Simulation summary

compound & symmetry & functional & remark & result \\
\hline
HfFeSb3 & Pbcm & DFT (PBE) & - & cell volume V 420.4 Å³; number of formula units Z 4 \\
tetragonal BeZnTe$_{2}$ & P$\bar{4}$m2, No. 115 & MS0 & - & cell volume V 100.8 Å³; number of atoms in the cell 4; volume per atom 25.19 Å³ \\
CaGaB2O5(OH) & Pna21 & DFT (r2SCAN) & - & cell volume V 471.7 Å³; number of atoms in the cell 44; volume per atom 10.72 Å³ \\
trigonal MnFeNi & P3m1, No. 156 & SevenNet-l3i5 (machine-learned potential) & - & cell volume V (3 atoms) 31.41 Å³; volume per atom 10.47 Å³ \\
orthorhombic NbPSe & Immm, No. 71 & DFT (r2SCAN) & - & cell volume V 211.1 Å³; number of formula units Z 4 \\
tetragonal Cs$_{2}$CoCl$_{5}$F & I4mm, No. 107 & DFT (PBEsol) & - & cell volume V 494.4 Å³; number of atoms in the cell 18 \\
monoclinic tungstia & P2$_{1}$/c, No. 14 & r2SCAN0 & - & cell volume V (32 atoms) 426.6 Å³ \\
rhombohedral In$_{6}$Al$_{2}$P$_{3}$As$_{5}$ & R3m, No. 160 & DFT (r2SCAN) & - & cell volume V (hexagonal axes, 48 atoms) 1247 Å³ \\
Ti8Si2CN3 & Cm & HSEsol & - & cell volume V 330.5 Å³; number of formula units Z 2; volume per atom 11.80 Å³ \\
monoclinic BaAg(CN)$_{3}$ & P2$_{1}$/m, No. 11 & DFT (r2SCAN) & - & cell volume V (16 atoms) 300.5 Å³ \\
GaAl2BN4 & Pmm2 & DFT (PBE) & - & cell volume V 77.14 Å³; number of formula units Z 1 \\
hexagonal mercury(II) telluride & P6$_{3}$/mmc, No. 194 & DFT (r2SCAN) & doubtful: it relaxed to a cell whose proportions differ from the given one's by over 8% & cell volume V 146.2 Å³; number of atoms in the cell 4; volume per atom 36.54 Å³ \\
tetragonal Cs$_{2}$PtF$_{4}$Br$_{2}$ & I4/mmm, No. 139 & hybrid DFT (HSE06) & - & cell volume V (18 atoms) 461.9 Å³ \\
monoclinic CaAu$_{2}$SiSTe$_{3}$ & Cm, No. 8 & AM05 & - & cell volume V (Z = 2) 445.9 Å³ \\
cubic niobium(III) nitride & - & PET-OMat-S (machine-learned potential) & - & cell volume V 88.44 Å³; number of atoms in the cell 8 \\
hexagonal Sc$_{6}$MoBi$_{2}$ & P$\bar{6}$2m, No. 189 & DFT (r2SCAN) & - & cell volume V (Z = 1) 213.2 Å³; volume per atom 23.69 Å³ \\
monoclinic Hf$_{2}$Te$_{3}$SCl$_{4}$ & Cm, No. 8 & SevenNet-l3i5+D3(BJ) (machine-learned potential) & - & cell volume V (20 atoms) 527.0 Å³ \\
ilmenite zinc tin trioxide & - & DFT (PBEsol) & - & cell volume V (hexagonal axes, Z = 6) 343.6 Å³; volume per atom 11.45 Å³ \\
monoclinic BaAuAgSnGe & C2, No. 5 & optB86b-vdW & - & cell volume V 246.9 Å³; number of formula units Z 2 \\
orthorhombic Rb$_{2}$CuInCl$_{6}$ & Cmcm, No. 63 & r2SCAN+rVV10 & - & cell volume V 1016 Å³; number of formula units Z 4 \\
monoclinic BaZrSn$_{2}$O$_{7}$ & C2, No. 5 & DFT (PBEsol) & - & cell volume V (Z = 2) 351.2 Å³; volume per atom 15.96 Å³ \\
trigonal Mo$_{2}$Ru$_{2}$CN$_{3}$ & P3m1, No. 156 & DFT (PBE) & - & cell volume V (Z = 1) 83.67 Å³ \\
Ir2OS3 & P21/c & r2SCAN+rVV10 & - & cell volume V 362.4 Å³; number of formula units Z 4 \\
orthorhombic AsTaO$_{4}$ & Pmn2$_{1}$, No. 31 & SevenNet-l3i5 (machine-learned potential) & - & cell volume V 161.8 Å³; number of atoms in the cell 12 \\
Sc2GeSiO7 & Cm & DFT (PBEsol) & - & cell volume V (Z = 2) 263.8 Å³ \\
rhombohedral IrCu$_{2}$Al & R3m, No. 160 & DFT (PBEsol) & - & cell volume V (hexagonal axes, Z = 6) 303.9 Å³ \\
orthorhombic Cs$_{3}$Li$_{2}$CuTe$_{3}$ & Cmme, No. 67 & r2SCAN+rVV10 & - & cell volume V 1275 Å³; number of atoms in the cell 36 \\
triclinic niobium trisulphide & - & rev-vdW-DF2 & - & cell volume V (16 atoms) 304.4 Å³ \\
trigonal Pt$_{2}$CuAl$_{3}$ & P$\bar{3}$m1, No. 164 & MACE-MPA-0 (machine-learned potential) & - & cell volume V (6 atoms) 84.73 Å³; volume per atom 14.12 Å³ \\
triclinic Na$_{2}$CuAuBr$_{6}$ & P1, No. 1 & r2SCAN+rVV10 & - & cell volume V 273.0 Å³; number of atoms in the cell 10 \\
orthorhombic TiFe$_{14}$Al & Cmmm, No. 65 & DFT (r2SCAN) & - & cell volume V (32 atoms) 384.3 Å³; volume per atom 12.01 Å³ \\
trigonal HfLi$_{3}$AuHg & P3m1, No. 156 & HISS & - & cell volume V (Z = 1) 111.5 Å³; volume per atom 18.59 Å³ \\